Calculated properties

| crystal | space group | theory | resistivity times mean free path along worst axis [×10⁻¹⁶ Ω m²] | spin polarisation of current [%] |
|---|---|---|---|---|
| La4YAg | P4/mmm | r²SCAN | 48.0 | -30 |